DFT results

With DFT-HSE06, we obtain for CdZn3S3Te [P3m1, trigonal] (pressure: 1 GPa) (remark: without LO-TO splitting) a top zone-centre optical mode of 338 cm-1.
With r2SCAN+rVV10, we obtain for CsRbHfBr6 [P-31c, trigonal] an energy above hull (E_hull) of 102 meV atom⁻¹, a cohesive energy of the solid of 3.70 eV/atom, a mass density of 3.95 g/cm3 and a formation enthalpy with spin-orbit coupling of -1.788 eV/atom.
With DFT-r2SCAN, we obtain for Na4(AsO4)(OH) [Pnma, orthorhombic] a density of states effective mass for electrons of 0.47 m₀, a NC (300 K) of 8.2e+18 cm⁻³, an E_CB2 − E_CB1 of 1.83 eV, an effective mass (holes) of 26 m₀, a valence-band density-of-states effective mass of 26 m₀ and an effective DOS Nv (T = 300 K) of 3.2e+21 cm⁻³.
Calculations on KNa2NiO2 [P2_1/c, monoclinic] with DFT-r2SCAN yield a shear modulus of 10.8 GPa, a Young modulus of 29.9 GPa, a ν of 0.38, a mass density of 2.96 g/cm3, a bulk modulus of 40.0 GPa and a Ranganathan–Ostoja-Starzewski anisotropy index of 4.2.
With DFT (LDA), we obtain for GaAl2As2Sb [I-4m2, tetragonal] a theoretical smallest valence-to-conduction band gap at the same k-point of 0.973 eV.
With DFT-HSE06, we obtain for Ba4MgSbO8 [Cmmm, orthorhombic] a theoretical single-spin-channel band gap of 5.13 eV.
Calculations on the (10-11) surface of C14 MoBe2 (outermost layer half a plane of Mo, subsurface 2 Be) with DFT-r2SCAN yield a workfunction of 4.33 eV.
With DFT-HSE06, we obtain for Mg2Pd2Pt4B [I4/mmm, tetragonal] (remark: doubtful: it includes the strain energy of another functional's geometry) a formation energy from the elements of -0.80 eV/atom.